Simulation summary

Calculations on Mg3Cu3P4 (space group P-43m) with DFT (LDA) yield a unit cell volume of 170.2 Å³ and a number of formula units Z of 1.
Calculations on HgGaAlTe3Se (space group P1) with DFT-r2SCAN yield a unit cell volume of 218.8 Å³ and a number of atoms in the cell of 7.
With DFT-r2SCAN, we obtain for LaRhPtGeSi (space group P4/nmm) a unit cell volume of 184.6 Å³ and a number of formula units Z of 2.
Calculations on orthorhombic ZnGeN2 (space group Pna21) with PET-MAD-S 1.6 (machine-learned potential) yield a unit cell volume of 181.5 Å³ and a number of formula units Z of 4.
With MACE-MPA-0+D3(BJ) (machine-learned potential), we obtain for HfCl2 (space group Cm) (remark: doubtful: it relaxed to a cell whose proportions differ from the given one's by over 8%) a unit cell volume (Z = 2) of 134.6 Å³ and a volume per atom of 22.43 Å³.
Calculations on KAg2YCl6 (space group R-3) with SevenNet-l3i5 (machine-learned potential) yield a unit cell volume (hexagonal axes) of 938.6 Å³, a number of formula units Z of 3 and a volume per atom of 31.29 Å³.
With DFT (LDA), we obtain for Co5Fe3 (space group Cmmm) a unit cell volume (Z = 2) of 167.0 Å³.
Calculations on SnMgTe2 (space group P3m1) with r2SCAN+rVV10 yield a unit cell volume of 275.5 Å³ and a number of formula units Z of 2.
Calculations on Zr4S2Se3Te3 (space group P3m1) with DFT (LDA) yield a unit cell volume of 297.5 Å³ and a number of formula units Z of 1.
Calculations on TiSn3O5 (space group P-1) with r2SCAN+rVV10 yield a unit cell volume of 591.8 Å³, a number of formula units Z of 4 and a volume per atom of 16.44 Å³.
With rev-vdW-DF2, we obtain for La2PbI2 (space group C2/m) a unit cell volume (Z = 2) of 402.6 Å³.
Calculations on ZrMn2Fe4Al6 (space group Immm) with DFT-r2SCAN yield a unit cell volume (Z = 2) of 364.3 Å³ and a volume per atom of 14.01 Å³.